DFT results

Task: estimate the HSE06 result for RhCaSiN in P4/nmm, No. 129.
Answer: calculated band gap 0.0 eV

Task: estimate the HSE06 result for BiSr3Na3Sb2 in P-62m, No. 189.
Answer: calculated band gap 1.2 eV

Task: estimate the HSE06 result for Cs3PtO4 in I4/mmm.
Answer: calculated band gap 2.1 eV

In the lab, Mo3Te4 (R-3) shows a band gap of 0 eV (hR15, a metal, no gap).
Task: estimate the HISS result for Chevrel-phase Mo3Te4.
Answer: calculated band gap 0.0 eV

Task: estimate the HSE06 result for Mo2OF8 in C2/m.
Answer: calculated band gap 1.6 eV

Task: estimate the HSEsol result for SnTa2MoSe3S3 in P63.
Answer: calculated band gap 1.1 eV

Q: What does OFR2 give for CrTi3Zr2 in R-3m, No. 166?
A: The calculated band gap is 0.0 eV.

Task: estimate the HISS result for Zn2Cu2Co2ZrHf in P-4m2, No. 115.
Answer: calculated band gap 0.0 eV